Compound	Space group	Functional	Result
SSb2SeTe	R3m, No. 160	PBE+D3	unit cell volume (hexagonal axes) 422.1 Å³; number of formula units Z 3
Pt3In2Cu	P-3m1	OFR2	unit cell volume (6 atoms) 99.25 Å³
Al2BiGa3P4	R3m, No. 160	DFT-PBEsol	unit cell volume (hexagonal axes, 30 atoms) 665.0 Å³; volume per atom 22.17 Å³
MnAuAl2	P4/mmm	DFT-r2SCAN	unit cell volume 59.68 Å³; number of formula units Z 1